Computed values

| Compound | Space group | Method | Remark | ΔE relative to P4/mmm [meV atom⁻¹] |
|---|---|---|---|---|
| rhombohedral ordered Al$_{0.5}$In$_{0.5}$ | R$\bar{3}$m, #166 | r²SCAN | doubtful | 15.80 |